HSE06 with r2SCAN's spin-orbit shift gives the LaOBr/Mo0.75W0.25Te2 vdW heterojunction a calculated band gap of Mo0.75W0.25Te2 of 1.33 eV and a calculated band gap of LaOBr of 5.54 eV.
r²SCAN gives Ta6MnGa (Pm-3) an on-site magnetic moment m_Ta of -0.19 μ_B and an on-site magnetic moment m_Mn of 3.00 μ_B.
r²SCAN gives calcio-olivine (Ca2SiO4) a C44 of 66.3 GPa, a C55 of 62.8 GPa and a C66 of 49.8 GPa.
r²SCAN gives the ZnIr3(10-10) surface (P63/mmc) a r²SCAN adsorption energy of H of -0.543 eV.